Within DFT (r2SCAN), ScRhIrSi2 (scandium rhodium iridium silicide) [I-4m2] is found to have a vF,rms of 0.53 ×10⁶ m/s, an ω_log of 20 meV, a ħω̄_2 of 28 meV, an EPC constant λ × second moment of the phonon energy ⟨ω²⟩ of 270 meV², a median phonon energy weighted by α²F(ω)/ω of 18 meV and a ħω_max of 67 meV.

SrCuSn2 intermetallic [Cmcm] was studied in PBEsol with spin–orbit coupling, where its vF,rms equals 0.72 ×10⁶ m/s, its ω_log equals 7.2 meV, its ħω̄_2 equals 10 meV, its EPC constant λ × second moment of the phonon energy ⟨ω²⟩ equals 51 meV², its median phonon energy weighted by α²F(ω)/ω equals 7.2 meV and its ħω_max equals 26 meV.

Sm2Pd2Pb intermetallic [P4/mbm] was studied in DFT (r2SCAN), where its vF,rms equals 0.54 ×10⁶ m/s, its ω_log equals 8.7 meV, its ħω̄_2 equals 10 meV, its EPC constant λ × second moment of the phonon energy ⟨ω²⟩ equals 41 meV², its median phonon energy weighted by α²F(ω)/ω equals 8.9 meV and its ħω_max equals 20 meV.

Within PBEsol with spin–orbit coupling, A15 BiNb3 is found to have a vF,rms of 0.32 ×10⁶ m/s, an ω_log of 18 meV, a ħω̄_2 of 20 meV, an EPC constant λ × second moment of the phonon energy ⟨ω²⟩ of 170 meV², a median phonon energy weighted by α²F(ω)/ω of 20 meV and a ħω_max of 29 meV.